Calculated properties

1. La3(TeO6)(BO3) [P63]: r2SCAN in-plane (ab) hole effective mass 28 m0, hole effective mass along c 9.9 m0
2. Sc2S3 [Fddd]: r2SCAN b-axis hole mass m_h,b 0.72 m0, a-axis hole effective mass 0.80 m0, hole effective mass along c 0.87 m0
3. Cs₂InTiBr₆ [#12]: r²SCAN+U+rVV10 m_h* (⊥ ab plane) 0.97 m0, a-axis hole effective mass 2.4 m0, b-axis hole mass m_h,b 2.7 m0
4. C₁₀H₁₄AgNO₆S [#4]: r²SCAN+rVV10 effective mass of holes in the [101] direction 0.72 m0, b-axis hole mass m_h,b 5.6 m0
5. Fr₂CaH₄ [#139]: r2SCAN in-plane (ab) hole effective mass 0.77 m0, hole effective mass along c 7.1 m0
6. Rb2NaInI4 [P2/m]: r²SCAN+rVV10 hole effective mass m_h* at 8° from the (001) normal 0.95 m0, b-axis hole mass m_h,b 3.0 m0, hole mass 8° off the a-axis 5.0 m0
7. PaV₃O₆ [#146]: r²SCAN+U in-plane (ab) hole effective mass 12 m0, hole effective mass along c 4.0 m0
8. Cs3MgSn2Cl9 [P-3m1]: r²SCAN+rVV10 in-plane (ab) hole effective mass 2.2 m0, hole effective mass along c 0.56 m0
9. RbYTe₂ [#194]: r²SCAN+rVV10 in-plane (ab) hole effective mass 0.43 m0, hole effective mass along c 31 m0
10. C₁₃H₁₂Cl₂O₆Zn [#2]: r²SCAN+rVV10 m_h* at 19° from [11̄1] 21 m0, m_h* at 20° from [110] 37 m0
11. Bi₃O₂F₅ [#62]: r2SCAN hole effective mass along c 8.0 m0, a-axis hole effective mass 8.6 m0, b-axis hole mass m_h,b 28 m0
12. K₂Li₂IrO₄ [#12]: r2SCAN b-axis hole mass m_h,b 1.4 m0, a-axis hole effective mass 2.5 m0, m_h* (⊥ ab plane) 28 m0